Simulation summary

r2SCAN+rVV10 run on Fm-3m Au(110) on Fm-3m ZrO2(110) (remark: this method failed a lab check: work of separation) finished: interfacial work of separation = 1.03 J/m^2
r2SCAN+rVV10 run on P4/nmm InBi(001) on top of Fm-3m TiC(100) finished: interfacial work of separation = 0.515 J/m^2, shortest distance across the interface = 2.43 Å, contact potential = -0.0753 eV
r2SCAN+rVV10 run on Zr(0001)–β-YF3-type YF3(010) interface (remark: this method failed a lab check: a work of adhesion's change between two substrates) finished: interfacial work of separation = 0.84 J/m^2, metal–substrate work of adhesion W_a (not exceeding 2σ_metal) = 0.84 J/m^2, contact angle θ = 125 °
r2SCAN+rVV10 run on Pmc2_1 ScAlN2(100) [wurtzite (11-20)] on top of Pnna BiNbO4(010) finished: interfacial work of separation = 1.58 J/m^2, shortest distance across the interface = 2.16 Å, interface dipole barrier = -0.11 eV
r2SCAN+rVV10 run on Pm-3m NiAl(110) on top of Pm-3m LaSn3(110) finished: interfacial work of separation = 1.66 J/m^2, shortest distance across the interface = 2.66 Å, contact potential = 1.49 eV
r2SCAN+rVV10 run on Fm-3m VN(100) on I4/mcm CuAl2(101) finished: interfacial work of separation = 1.68 J/m^2, shortest distance across the interface = 1.90 Å, contact potential = -1.04 eV
r2SCAN+rVV10 run on I-42d ZnGeAs2(110) on P-4m2 InGaP2(112) [zincblende (110)], fit 2 finished: interfacial work of separation = 1.73 J/m^2, minimum film–substrate interatomic distance = 2.33 Å, interface dipole potential step = 0.07 eV
r2SCAN+rVV10 run on P6_3/mmc Ti2GaN(0001) on top of Cc Ga2Se3(010) (remark: this method failed a lab check: work of separation) finished: interfacial work of separation = 2.68 J/m^2